Simulation summary

r2SCAN+U run on brownmillerite-type Sr2Fe2O5 [Ima2] finished: phonon entropy S_ph(50 K) = 14.4 J/(mol K), phonon entropy S_ph(100 K) = 53.1 J/(mol K), phonon entropy S_ph(200 K) = 135.9 J/(mol K), phonon entropy S_ph(298 K) = 203.4 J/(mol K), phonon entropy S_ph(600 K) = 343.8 J/(mol K), phonon entropy S_ph(1000 K) = 454.5 J/(mol K)
r²SCAN run on ThCo [Cmcm] finished: energy above the ground-state hull = 0.0 meV/atom, E_coh per atom = 5.50 eV atom⁻¹, density of states at the Fermi energy = 0.65 per eV per atom, Sommerfeld constant without mass enhancement = 3.06 mJ/(mol K²), density ρ = 11.83 g/cm3, energy of formation including the spin-orbit interaction = -0.195 eV atom⁻¹